First-principles data

1. Hg2Zn3S4Se (R3m): Stillinger-Weber (force field) volume of the conventional unit cell (hexagonal axes, 30 atoms) 675.6 Å³, volume per atom 22.52 Å³